Calculated properties

Cu3P2Ti in C2/m, #12 by r2SCAN+rVV10 => net magnetisation 0.00 μB per formula unit
NiSiSe in Pca21 by r2SCAN+rVV10 => net magnetisation 0.00 μB per formula unit
TaWMn3Si in P63mc by r2SCAN => net magnetisation 0.00 μB per formula unit
Au2BiCd in P-6m2, #187 by r2SCAN => net magnetisation 0.00 μB per formula unit
CoCrTa2 in I4/mmm, #139 by HSE06 (remark: another spin order may be lower) => net magnetisation 1.18 μB per formula unit
ilmenite-type zinc tin trioxide in R-3, #148 by r2SCAN => net magnetisation 0.00 μB per formula unit
C5Ti4V in R-3m, #166 by r2SCAN => net magnetisation 0.00 μB per formula unit
B6Fe2Y5 in R-3m, #166 by r2SCAN => net magnetisation 0.00 μB per formula unit